Compound & Space group & Functional & Result \\
\hline
otavite (CdCO3) & R-3c & MACE-MPA-0 (machine-learned potential) & volume of the conventional unit cell (hexagonal axes, Z = 6) 359.4 Å³ \\
RbAlS2 & C2/c & r²SCAN & unit cell volume (Z = 4) 457.4 Å³ \\
SrCo2Sn2 & I4/mmm & HSE06 & cell volume (10 atoms) 207.5 Å³ \\
HfTiAl6 & P4/mmm & AM05 & unit-cell volume 128.1 Å³; number of formula units Z 1 \\